Calculated properties

| formula | space group | system | functional | remark | result |
|---|---|---|---|---|---|
| CoAlB<sub>2</sub>O<sub>6</sub> | No. 15 | - | Boltzmann equation in r2SCAN+U | - | off-diagonal share of the phonon thermal conductivity at 300 K in an r2SCAN+U BTE calculation 0.74 %; lattice thermal conductivity anisotropy κ<sub>max</sub>/κ<sub>min</sub> at 300 K (r2SCAN+U, BTE) 1.51; κ<sub>lat</sub> along the lowest-conductivity axis (T = 300 K, BTE, r²SCAN+U) 44.71 W/m-K; mean phonon Γ/ω at 300 K (r2SCAN+U BTE) 0.35 %; average lattice thermal conductivity at 300 K (r2SCAN+U) 54.0 W/m-K |
| ScCu<sub>4</sub>P<sub>2</sub>(11-20) | No. 166 | d<sub>slab</sub> = 9.8 Å | MGGAC | - | workfunction 4.47 eV |
| Y2WC2 | P42/mnm | - | DFT (r2SCAN) | - | worst-axis resistivity scaling figure of merit ρ<sub>0</sub> × λ 35.4 ×10⁻¹⁶ Ω m² |
| YAlGe | No. 139 | - | DFT (r2SCAN) | - | mean Y Bader volume 16.3 Å3; mean Al Bader volume 14.6 Å3; mean Ge Bader volume 29.9 Å3 |
| RhCo<sub>3</sub>Ag<sub>3</sub>Pt | No. 115 | - | MACE-MPA-0 (machine-learned potential) | - | ΔE<sub>f</sub> 0.28 eV/atom |
| Nb<sub>3</sub>Al<sub>3</sub>C | No. 227 | - | DFT (r2SCAN) | - | maximum phonon energy 75 meV |
| YTaRh<sub>2</sub>Sb<sub>2</sub> | No. 31 | - | DFT (r2SCAN) | - | cell volume per atom 21.2 Å³/atom |
| ordered Sn<sub>0.25</sub>Ge<sub>1.75</sub>Pb | No. 156 | - | PET-MAD-S 1.6 (machine-learned potential) | - | lowest zone-centre optic mode frequency (negative when imaginary) 20.74 cm^-1 |
| Pr<sub>2</sub>Tl | No. 59 | - | DFT (r2SCAN) | - | Pr RMS displacement per axis at 0 K 0.043 Å; Tl RMS displacement per axis at 0 K 0.038 Å |
| Ag7In3 | P-1 | - | HISS | - | near-Fermi-level density of states (DOS, window half-width ≈ 0.4 eV) 0.239 states/eV per atom |
| molybdenum monophosphide | No. 62 | - | DFT (r2SCAN) | - | elastic stiffness C44 92.4 GPa; elastic stiffness C55 171 GPa; elastic stiffness C66 151 GPa |
| Cd<sub>8</sub>Se<sub>5</sub>STe<sub>2</sub> | No. 22 | - | DFT (r2SCAN) | - | cell volume per atom 24.1 Å³/atom |
| V<sub>4</sub>PdSi<sub>5</sub> | No. 123 | - | MS-B86bl | doubtful: it includes the strain energy of another functional's geometry | ΔE<sub>f</sub> -0.19 eV/atom |
| SnNb2O6 | C2/c | gap: HSE06, wavelength: 589, thickness: 500 | r2SCAN with independent particles and HSE06's gap, at 589 nm | - | index of refraction at λ = 589 nm (if hν is below the direct bandgap) 2.60; birefringence at 589 nm (if below the direct band gap) 0.321 |
| P212121 KAs(001) on Fd-3m Si(111) | - | - | r2SCAN+rVV10 | - | shortest distance across the interface 2.61 Å |
| η-Ti<sub>3</sub>N<sub>2</sub> | - | - | DFT (r2SCAN) | - | a-axis plasma energy 2.5 eV; plasma frequency ω<sub>p</sub> along c 3.4 eV |